Calculated properties

Er4 Rh7 Sb6 in Im-3m by r2SCAN -> vibrational free energy at 50 K 24 meV per atom, vibrational free energy at 100 K 18 meV per atom, vibrational free energy at 200 K -5 meV per atom, vibrational free energy at 298 K -40 meV per atom, vibrational free energy at 600 K -192 meV per atom, vibrational free energy at 1000 K -453 meV per atom
Hg$_2$Cr$_2$O$_8$·H$_2$O in C2/c, p-type carriers by HSE06 + spin-orbit coupling -> thermopower S with 1e+18 carriers/cm³ at 900 K 798 μV K⁻¹, thermopower S with 1e+19 carriers/cm³ at 900 K 600 μV K⁻¹, thermopower S with 1e+20 carriers/cm³ at 900 K 401 μV K⁻¹, thermopower S with 1e+21 carriers/cm³ at 900 K 202 μV K⁻¹